compound	space group	system	functional	remark	result	experiment
Ac1 K1 Po2	#166	-	r2SCAN + spin-orbit coupling	-	SOC-corrected r2SCAN band gap 1.24 eV	-
As2 Ge1 Te4	#166	-	HSE06+D3	-	calculated band gap 0.25 eV	-
Pd1 Pt1 Ti2	#65	-	DFT (r2SCAN)	-	nearest-neighbour Ti–Pd distance 2.78 angstrom; nearest-neighbour Ti–Pt distance 2.78 angstrom	-
Al2 Ga1 In1 N4	#82	(001) plane strained biaxially by -1.5%	DFT (r2SCAN)	-	minimum optical phonon frequency ω_min at the Γ point (imaginary modes negative) 179.2 1/cm	-
O1 Y1	#225	-	r2SCAN+rVV10	-	adhesion energy per unit area on Mg(0001) calculated with r2SCAN+rVV10 1.62 J m⁻²	-
C12H19Ga	#2	-	r2SCAN+rVV10	-	electron density-of-states effective mass 5.2 m_0; effective density of states at the conduction band edge at room temperature 3e+20 cm⁻³; energy separation to the next conduction band 0.29 eV; mh* 11 m_0; mdh* 9.1 m_0; effective valence band density of states (300 K) 6.9e+20 cm⁻³	-
Ge1 Mn4 Se8	#166	-	DFT (r2SCAN)	-	volume dependence of the magnetic moment, ∂ln m/∂ln V 0.36; modulus of hydrostatic compression 36.5 GPa	-
P2 S6 Tl1 Y1	#4	-	DFT (r2SCAN)	-	B/G ratio 1.90; longitudinal wave velocity 3.31 km/s; shear sound velocity 1.84 km/s; average sound velocity 2.05 km/s; Debye temp. 212 K; minimal lattice thermal conductivity (k_min) 0.47 W m-1 K-1	-
cristobalite-type BPO4	-	at T = 300 K	DFT (r2SCAN)	-	third- to second-order force ratio F3/F2 in percent at classical thermal displacements 11; four-phonon percentage of the total scattering rate of heat-carrying phonons 8; percentage of κ_lat carried by phonon coherences 0.00	-
Ag5 La6 Y1	#65	-	DFT (r2SCAN)	-	R(450 nm) 48 %; R(550 nm) 59 %; R(633 nm) 63 %; R(650 nm) 63 %	-
Al–Si–O glass (25 at.% Al, 12.5 at.% Si and 62.5 at.% O)	-	interstitial C (C(i)), avg. over sites	DFT (r2SCAN)	the same calculation in HSE06 failed its lab check; a learned potential made the glass	(+2/+1) CTL above the VBM 2.26 eV; (+1/0) CTL above the VBM 1.72 eV; (0/-1) CTL above the VBM 2.97 eV; (-1/-2) CTL above the VBM 3.67 eV; (+2/0) CTL above the VBM 1.99 eV; (0/-2) CTL above the VBM 3.32 eV	-
Al2 C2 Hf1 Ti3	#156	-	PET-OMat-S (machine-learned potential)	-	C44 96.71 GPa; Poisson's ratio from the Hill-averaged bulk and shear moduli 0.194; longitudinal wave speed cL in a polycrystal 6.916 km/s; speed of sound (shear waves, polycrystal) 4.260 km/s; elastic Debye temperature θD 571.1 K	-
Ga1 I4 K2 Tl1	#10	-	r2SCAN+rVV10	-	electron effective mass 0.47 m_0	-
α-MnAs	-	-	DFT (r2SCAN)	-	max. atomic moment 3.73 μB; saturation magnetization 1.23 T; Fermi-level spin polarization magnitude 8 %; energy of the lowest non-ferromagnetic order relative to the ferromagnetic state 72 meV per magnetic atom	ordered moment 3.4 μB (NiAs type, for Mn), saturation magnetisation 1.09 T (0 K)
fluorite CaF2(111) covered by rhombohedral RbHoO2(10-14)	-	-	r2SCAN+rVV10 with HSE06 band edges	4f levels left out	valence band step from CaF2 to RbHoO2 3.84 eV; conduction band step from CaF2 to RbHoO2 -0.593 eV	-
Cs3 Nb1 O8	#121	in the unit cell of Rb3NbO8	evGW@r2SCAN	-	calculated band gap 6.70 eV	-